Ra2Fe(HP2O7)(P2O7) (space group P1) by r²SCAN+U shifted to the HSE06 gap → real part of the refractive index at 589 nm with the electric field 38° off the b axis 1.69, n(589 nm) at 34° from c 1.72, refractive index at 589 nm in a direction 46° from the a axis 1.73
C14H11CsO4 (space group C2/c) by r²SCAN+rVV10 shifted to the HSE06 gap → n$_{b}$(589 nm) 1.67, n(589 nm) nearly ⊥ ab 1.71, refractive index at 589 nm in a direction 10° from the a axis 1.91
AgCoO$_{2}$ (silver cobalt oxide) (space group No. 194) by r²SCAN+U shifted to the HSE06 gap → index of refraction at 589 nm for light polarized perpendicular to the c-axis 2.91, refractive index along the c axis at 589 nm 2.76
K2Y2USe6 (space group C2/m) by r²SCAN+rVV10 shifted to the HSE06 gap → index of refraction at 589 nm for light polarized perpendicular to the ab-plane 2.12, refractive index at 589 nm in a direction 3° from the a axis 2.33, real part of the refractive index at 589 nm with the electric field 3° off the b axis 2.33